DFT results

- Tl₂MgC₂O₆ in R3̄: r²SCAN+SOC valence spin splitting 0.00 meV, valence spin splitting coefficient α 0.00 eV Å, conduction spin splitting 0.00 meV, conduction spin splitting coefficient α 0.00 eV Å
- AuLi₃Na₂O₄ in C2/m: r²SCAN+SOC valence spin splitting 0.00 meV, valence spin splitting coefficient α 0.00 eV Å, conduction spin splitting 0.00 meV, conduction spin splitting coefficient α 0.00 eV Å
- Al₂BaGe₂O₈ feldspar: r²SCAN+SOC valence spin splitting 0.00 meV, valence spin splitting coefficient α 0.00 eV Å, conduction spin splitting 0.00 meV, conduction spin splitting coefficient α 0.00 eV Å
- GeIrS in P2₁/c: r²SCAN+SOC valence spin splitting 0.00 meV, valence spin splitting coefficient α 0.00 eV Å, conduction spin splitting 0.00 meV, conduction spin splitting coefficient α 0.00 eV Å